Calculations on C$_{7}$H$_{6}$HgI$_{2}$N$_{2}$ (P2$_{1}$/c, no. 14) with r2SCAN+rVV10 shifted to the HSE06 gap yield a refractive index at 589 nm (at 10° from c) of 2.00, a refractive index at 589 nm (at 17° from a) of 2.05 and a refractive index at 589 nm (along b) of 2.15.
Calculations on the (100) surface of pyrite-type MnSe2 (Pa-3) (ending in Se over Mn) with DFT (r2SCAN) yield a tensile surface stress averaged over directions of 1.1 N/m.
With DFT (r2SCAN), we obtain for zinc hexafluorogermanate (R$\bar{3}$, no. 148) (at 600 K) a median free path (heat carriers) of 8.2 nm, a median speed (heat carriers) of 3.0 km/s and a median lifetime (heat carriers) of 2.9 ps.
With DFT (PBEsol), we obtain for Cd$_{3}$LiO$_{4}$Rb (Cm, no. 8) a hole mass (harmonic mean over directions) of 0.734 m_e, a shear modulus (Hill average) of 26.31 GPa, a Young's modulus (Hill average) of 70.55 GPa, a Poisson's ratio (Hill average) of 0.341 and a longitudinal speed of sound in a polycrystal of 4.275 km/s.